DFT results

AlB2-type TiB2 in P6/mmm, #191, under biaxial strain of +2% in the (0001) plane
functional: PBEsol
density of states within about 0.2 eV of the Fermi level: 0.125 states/eV per atom
Drude plasma energy (mean over directions): 3.207 eV
Drude plasma energy (in the basal plane): 3.228 eV
resistivity times mean free path, ρλ (mean over directions): 28.09 10⁻¹⁶ Ω m²
resistivity times mean free path, ρλ (in the basal plane): 27.82 10⁻¹⁶ Ω m²
resistivity times mean free path, ρλ (along c): 28.64 10⁻¹⁶ Ω m²

hexagonal TmPdIn in P-62m, #189
functional: PBE
remark: 4f moments left out
magnetic moment: 0.00 μB/atom

OsOF3 in P42/mnm
functional: r2SCAN+rVV10
formation energy: -1.71 eV/atom

chalcopyrite LiInTe2
functional: r2SCAN+rVV10
remark: without LO-TO splitting
highest zone-center phonon: 331 cm-1

Aurivillius-phase BaBi2Ta2O9 in I4/mmm, #139
functional: r2SCAN
calculated least direct gap: 2.96 eV

tetragonal PaCo2Si2 in I4/mmm, #139
functional: r2SCAN
largest atomic moment: 0.73 μB
magnetisation: 0.06 T
size of the spin polarisation at Fermi level: 35 %

antifluorite Li2S in Fm-3m
functional: r2SCAN
calculated smallest direct gap: 5.003 eV

orthorhombic Ca3NbN3 in Cmcm, #63
functional: r2SCAN
calculated band gap: 0.90 eV